Computed values

| compound | symmetry | theory | remark | result |
|---|---|---|---|---|
| ZrIrAuIn | F-43m | MACE-MPA-0 (machine-learned potential) | - | unit cell volume 298.4 Å³; number of atoms in the cell 16 |
| C1b NiMnSb | - | PW91 | - | unit cell volume 208.6 Å³; number of atoms in the cell 12 |
| TaNbPt4Al6 | I4/mmm | HISS | - | unit cell volume (24 atoms) 361.6 Å³ |
| ordered Hf0.5Ti0.5Zn3 | P-6m2 | DFT (r2SCAN) | - | unit cell volume 120.6 Å³; number of atoms in the cell 8 |
| Janus SnSSe | - | PBE+D3 | - | unit cell volume (Z = 1) 74.56 Å³ |
| Rb2CaZn2S4 | C2/m | DFT (LDA) | - | unit cell volume (Z = 2) 418.7 Å³ |
| ZrPtSn | F-43m | BEEF-vdW | - | unit cell volume (12 atoms) 266.4 Å³ |
| K2Pd2Tl | R-3m | r2SCAN+rVV10 | - | unit cell volume (hexagonal axes, Z = 3) 563.7 Å³ |
| AlBP2 | C2/m | rev-vdW-DF2 | - | unit cell volume (16 atoms) 233.8 Å³ |
| mercury gallium telluride (HgGa2Te4) | Pc | DFT (r2SCAN) | - | unit cell volume 458.1 Å³; number of atoms in the cell 14; volume per atom 32.72 Å³ |
| H2PbNi2As2O10 | C2/m | PET-OMat-S (machine-learned potential) | not the ground state | unit cell volume (Z = 2) 390.8 Å³; volume per atom 11.49 Å³ |
| Zr2GeC MAX phase | P63/mmc | PET-OMAD-S (machine-learned potential) | - | unit cell volume 129.2 Å³; number of atoms in the cell 8 |
| scandium(III) sulfide (Sc2S3) | R-3c | DFT-PBEsol | - | unit cell volume (hexagonal axes) 616.8 Å³; number of atoms in the cell 30 |
| AsOF | Cc | r2SCAN+D3(BJ) | - | unit cell volume 194.4 Å³; number of formula units Z 4 |
| Nb4WMo3 | P4/mmm | DFT-PBEsol | - | unit cell volume 130.7 Å³; number of atoms in the cell 8 |
| Ta6W4CuRh | I4/mmm | DFT (r2SCAN) | - | unit cell volume 394.7 Å³; number of atoms in the cell 24 |
| K2HfO3 | Cmcm | DFT (r2SCAN) | - | unit cell volume 425.0 Å³; number of atoms in the cell 24 |
| ZnIn7W12O48 | P1 | DFT (r2SCAN) | - | unit cell volume 1236 Å³; number of atoms in the cell 68 |
| Sr2Cu2CoO2S2 | I4/mmm | DFT (r2SCAN) | - | unit cell volume (18 atoms) 280.7 Å³ |
| BaGe7P12 | R-3 | DFT (r2SCAN) | - | unit cell volume (hexagonal axes, 60 atoms) 1308 Å³ |
| LaScTi2O6 | R3 | DFT (r2SCAN) | - | unit cell volume (hexagonal axes) 363.6 Å³; number of formula units Z 3 |
| NiPd4In | Cmmm | DFT-PBEsol | - | unit cell volume (Z = 2) 175.2 Å³; volume per atom 14.60 Å³ |
| Pt2Ge | I4/mmm | DFT (LDA) | - | unit cell volume (6 atoms) 96.41 Å³ |
| RuIr2 | P-3m1 | SCAN+rVV10 | - | unit cell volume (Z = 1) 40.39 Å³ |
| ZrPtGe | Pnma | r2SCAN+SOC | - | unit cell volume 205.2 Å³; number of atoms in the cell 12; volume per atom 17.10 Å³ |
| GaBC | P-6m2 | DFT-PBE | - | unit cell volume 32.70 Å³; number of formula units Z 1 |
| ordered Sn0.5Ge0.5Se | Pmn21 | rev-vdW-DF2 | - | unit cell volume 203.4 Å³; number of atoms in the cell 8; volume per atom 25.43 Å³ |
| La6ZnSiC2 | P4/mmm | DFT-PBEsol | - | unit cell volume 262.7 Å³; number of atoms in the cell 10; volume per atom 26.27 Å³ |
| face-centered cubic indium | - | MACE-MPA-0 (machine-learned potential) | - | unit cell volume (4 atoms) 108.8 Å³ |
| Ba2Cu2Cd2S5 | C2/m | DFT (r2SCAN) | - | unit cell volume (22 atoms) 509.3 Å³ |
| CdCl2-type nickel chloride | - | DFT (LDA) | - | unit cell volume (hexagonal axes) 160.5 Å³; number of formula units Z 3 |
| BiInS3 | Cmc21 | r2SCAN+D3(BJ) | - | unit cell volume (Z = 4) 534.6 Å³ |